DFT results

| Compound | Symmetry | Theory | Result |
|---|---|---|---|
| HgSrSiS4 | Ama2, orthorhombic | hybrid DFT (HSE06) | unit cell volume (28 atoms) 685.7 Å³ |
| antiperovskite PbNd3N | Pm-3m, cubic | DFT (PBE) | conventional cell volume 128.2 Å³; number of formula units Z 1; volume per atom 25.63 Å³ |